With r2SCAN+rVV10, we obtain for NaMnSb (sodium manganese antimonide) (Pnma) a mass per unit volume of 4.69 g/cm³, a formation energy with respect to competing phases of 50 meV/atom and an atomisation energy per atom of 2.91 eV per atom. Experimentally, NaMnSb (Cu2Sb type, P4/nmm) has a density of 4.39 g/cm³ (measured density).